Simulation summary

PET-MAD-S 1.6 (machine-learned potential) predicts that NbAs (space group P-6m2) has a unit cell volume of 34.99 Å³, a number of formula units Z of 1 and a volume per atom of 17.49 Å³. DFT-PBEsol predicts that IrCu2In3 (space group C2/m) has a volume of the unit cell (12 atoms) of 196.8 Å³. DFT (r2SCAN) gives Ca2Ni3PtSb4 (space group P-4m2) a cell volume (Z = 1) of 203.6 Å³. DFT (r2SCAN) gives Hg2Zn3S2Te3 (space group Imm2) a cell volume of 544.8 Å³ and a number of formula units Z of 2. DFT-PBEsol gives Ca2CuO2F2 (space group I4/mmm) a conventional cell volume (Z = 2) of 175.8 Å³. DFT-PBEsol predicts that silver selenogallate (AgGaSe2) (space group Pmn21) has a volume of the conventional unit cell (Z = 2) of 197.1 Å³ and a volume per atom of 24.63 Å³. DFT (r2SCAN) predicts that Ti3VC3N (space group Pm-3m) has a unit-cell volume (8 atoms) of 76.88 Å³. MACE-MPA-0+D3(BJ) (machine-learned potential) predicts that ilmenite-type calcium metastannate has a unit cell volume (hexagonal axes) of 406.7 Å³, a number of formula units Z of 6 and a volume per atom of 13.56 Å³. hybrid DFT (HSE06) predicts that barium fluosilicate (BaSiF6) (space group R-3m) has a volume of the unit cell (hexagonal axes) of 319.9 Å³ and a number of atoms in the cell of 24. DFT-PBE predicts that anglesite (plumbous sulfate) has a unit-cell volume of 338.6 Å³ and a number of formula units Z of 4. DFT-PBEsol gives LiTe (space group P-1) a cell volume of 107.6 Å³ and a number of atoms in the cell of 4. DFT (r2SCAN) predicts that Mg4Sc5Ni (space group P4/mmm) has a cell volume V of 218.6 Å³, a number of atoms in the cell of 10 and a volume per atom of 21.86 Å³. DFT (r2SCAN) predicts that half-Heusler MgCuBi (space group F-43m) has a unit cell volume (Z = 4) of 257.3 Å³. DFT (LDA) predicts that CdInGaSe2Te2 (space group C2) has a conventional cell volume of 404.2 Å³ and a number of atoms in the cell of 14. DFT (LDA) gives CaSrTi2O6 (space group Fm-3m) a cell volume V of 451.7 Å³ and a number of formula units Z of 4. PET-OMat-S (machine-learned potential) gives Co7Pt (space group Fm-3m) a unit cell volume (Z = 4) of 371.5 Å³ and a volume per atom of 11.61 Å³.